DFT results

crystal	symmetry	method	bulk over shear modulus	longitudinal sound speed [km/s]	transverse sound speed [km/s]	mean sound speed [km/s]	Debye temperature [K]	minimum lattice thermal conductivity [W/(m K)]
SrSbF5	Pbcm	r2SCAN meta-GGA	2.11	3.94	2.13	2.37	283	0.73